Computed values

compound	space group	system	theory	average binding energy of lithium to the host lattice [eV]	mean deinsertion voltage from the starting composition to the Li-free host [V]	volume change upon lithium uptake relative to the lithium-free structure [%]	computed band gap after complete Li removal [eV]
LiMnO4Rh	P4122	element: Li	HSE	4.85	4.85	-0.3	1.56